DFT results

When MnTeO3 (space group No. 62) is calculated with PBEsol+DMFT at 600 K, the magnetic-ion contribution to the states at the poorer edge of the DMFT gap (0 if there is no gap or a wide band sets it) is 10 % and the average long-lived magnetic moment of the Mn atoms from DMFT is 4.9 Bohr magnetons.
We ran PBEsol+DMFT at 600 K on rutile NiF2 (space group P42/mnm) (double counting: following, kelvin: 600) and found that its magnetic-ion contribution to the states at the poorer edge of the DMFT gap (0 if there is no gap or a wide band sets it) is 88 %.
We ran PBEsol+DMFT at 600 K with a fixed double counting on Mn2Ti (space group No. 194) (double counting: fixed, kelvin: 600) and found that its magnetic-ion contribution to the states at the poorer edge of the DMFT gap (0 if there is no gap or a wide band sets it) is 0.0 %.
When NiCoO3 (space group R-3m) (double counting: following, kelvin: 600) is calculated with PBEsol+DMFT at 600 K, the magnetic-ion contribution to the states at the poorer edge of the DMFT gap (0 if there is no gap or a wide band sets it) is 0.0 %.
When Mn3Pd2F10 (space group P42/mnm) (double counting: following, kelvin: 600) is calculated with PBEsol+DMFT at 600 K, the magnetic-ion contribution to the states at the poorer edge of the DMFT gap (0 if there is no gap or a wide band sets it) is 86 %.
When epsilon-InNi (space group No. 191) (double counting: fixed, kelvin: 600) is calculated with PBEsol+DMFT at 600 K with a fixed double counting, the magnetic-ion contribution to the states at the poorer edge of the DMFT gap (0 if there is no gap or a wide band sets it) is 0.0 %.
When FeH3 (space group No. 221) is calculated with PBEsol+DMFT at 600 K with a fixed double counting, the magnetic-ion contribution to the states at the poorer edge of the DMFT gap (0 if there is no gap or a wide band sets it) is 0.0 %.
We ran PBEsol+DMFT at 600 K on CoB2O4 (space group No. 15) (double counting: following, kelvin: 600) and found that its magnetic-ion contribution to the states at the poorer edge of the DMFT gap (0 if there is no gap or a wide band sets it) is 86 % and its average long-lived magnetic moment of the Co atoms from DMFT is 2.9 Bohr magnetons.